According to DFT-PBEsol, CaPbF₆ (space group Fm-3m, #225) (at a pressure of 2 GPa) has a min. optical phonon freq. at Γ (imag. as negative) of -58.84 cm⁻¹, a mean clamped-ion dielectric constant of 2.092, an isotropically averaged refractive index n(λ → ∞) of 1.446 and a n_e − n_o of 0.000.

According to PET-OMAD-S (machine-learned potential), VCuAl (space group I4mm, #107) has a min. optical phonon freq. at Γ (imag. as negative) of 185.8 cm⁻¹.

According to SevenNet-l3i5 (machine-learned potential), NbMo₂ (space group Cmcm, #63) (at a pressure of 2 GPa) has a min. optical phonon freq. at Γ (imag. as negative) of 120.1 cm⁻¹.

At the PET-OMat-S (machine-learned potential) level, Ca2ScS3 (space group P-3m1) (on the lattice of Ca2YS3) shows a min. optical phonon freq. at Γ (imag. as negative) of 116.8 cm⁻¹.

At the PBEsol+D3(BJ) level, wurtzite BeO (space group P63mc) (+4.5% shear strain between [1-100] and [11-20]) shows a min. optical phonon freq. at Γ (imag. as negative) of 318.0 cm⁻¹, a mean clamped-ion dielectric constant of 3.129 and an isotropically averaged refractive index n(λ → ∞) of 1.769. As measured, unstrained BeO (P63mc) has an electronic permittivity of 3 (optical dielectric constant). As measured, unstrained BeO (hexagonal, P63mc) has a refractive index of 1.72 (at 589 nm).

At the PET-OMat-S (machine-learned potential) level, CdSe (space group Fm-3m) (-1% biaxial strain in the (001) plane) shows a min. optical phonon freq. at Γ (imag. as negative) of 63.93 cm⁻¹.

At the DFT-HSE06 level, NaZn2AlS4 (space group I-42m) shows a min. optical phonon freq. at Γ (imag. as negative) of 95.46 cm⁻¹.

According to PET-OMat-S (machine-learned potential), PtTe₂ (space group P-3m1, #164) has a min. optical phonon freq. at Γ (imag. as negative) of 109.4 cm⁻¹.

According to DFT-HSE06, TaNb₂Cr₂Mo (space group Cmmm, #65) has a min. optical phonon freq. at Γ (imag. as negative) of 77.25 cm⁻¹.

At the MACE-MPA-0 (machine-learned potential) level, CaPdAl6 (space group P4/mmm) (-2.4% biaxial strain in the (001) plane, other dimensions held) shows a min. optical phonon freq. at Γ (imag. as negative) of 103.9 cm⁻¹.

At the PET-OMAD-S (machine-learned potential) level, Ti₃Nb₃C₄Si₂ (space group P3m1, #156) shows a min. optical phonon freq. at Γ (imag. as negative) of 79.31 cm⁻¹.

At the DFT-r2SCAN level, Au5BiF8 (space group C2/m) shows a min. optical phonon freq. at Γ (imag. as negative) of -58.44 cm⁻¹.

At the DFT-PBEsol level, YScCd (space group I4mm, #107) shows a min. optical phonon freq. at Γ (imag. as negative) of 111.6 cm⁻¹.

At the DFT-PBEsol level, PbGe (space group Imm2) (remark: metallic, and in good metals electrons carry most of the heat; the lattice part leaves out scattering by electrons, so may be too high) shows a min. optical phonon freq. at Γ (imag. as negative) of 31.74 cm⁻¹ and a κ_l,avg (300 K) of 3.723 W m-1 K-1.

At the SOGGA level, Pd3Cu (space group P63/mmc) shows a min. optical phonon freq. at Γ (imag. as negative) of 81.08 cm⁻¹.

According to DFT-HSE06, CaLaNi₂Si₄ (space group Amm2, #38) has a min. optical phonon freq. at Γ (imag. as negative) of 112.1 cm⁻¹.

According to DFT-r2SCAN, Ti₂NiAl₃ (space group P3m1, #156) (at the lattice parameters of Ti₂AgAl₃) has a min. optical phonon freq. at Γ (imag. as negative) of 47.93 cm⁻¹.

At the DFT-HSE06 level, KLi2BiS4 (space group I-42m) shows a min. optical phonon freq. at Γ (imag. as negative) of 86.57 cm⁻¹.

According to PET-OMat-S (machine-learned potential), LaSi2NbO8 (space group I-4m2) has a min. optical phonon freq. at Γ (imag. as negative) of 101.9 cm⁻¹, a κ_l,avg (300 K) of 3.543 W m-1 K-1, a basal-plane (⊥ c) lattice thermal conductivity at T = 300 K of 3.024 W m-1 K-1, a c-axis phonon thermal conductivity κ_ph at T = 300 K of 4.582 W m-1 K-1 and an average lattice thermal conductivity of the isotopically pure crystal at 300 K of 3.549 W m-1 K-1.

At the DFT-PBEsol level, YLiSe₂ (space group P-3m1, #164) shows a min. optical phonon freq. at Γ (imag. as negative) of 123.9 cm⁻¹, a mean clamped-ion dielectric constant of 7.431, a κ_l,avg (300 K) of 2.806 W m-1 K-1, a basal-plane (⊥ c) lattice thermal conductivity at T = 300 K of 3.475 W m-1 K-1, an isotropically averaged refractive index n(λ → ∞) of 2.726 and a n_e − n_o of -0.280.

At the DFT-PBEsol level, ZrTiSi (space group Fmmm, #69) shows a min. optical phonon freq. at Γ (imag. as negative) of 150.3 cm⁻¹, an electron-phonon coupling strength λ of 0.253 and an electronic mean free path at T = 300 K of 6.336 nm.

According to DFT-HSE06, cubic Hf3N4 (space group I-43d) (-1.5% uniaxial strain along [110]) has a min. optical phonon freq. at Γ (imag. as negative) of 95.92 cm⁻¹.

According to DFT-PBEsol, MgCd2PClI2 (space group Pm) has a min. optical phonon freq. at Γ (imag. as negative) of 26.83 cm⁻¹, a mean clamped-ion dielectric constant of 5.016 and an isotropically averaged refractive index n(λ → ∞) of 2.240.

At the PET-OMat-S (machine-learned potential) level, Lu₃FeO₆ (space group Cmc2₁, #36) shows a min. optical phonon freq. at Γ (imag. as negative) of 71.34 cm⁻¹.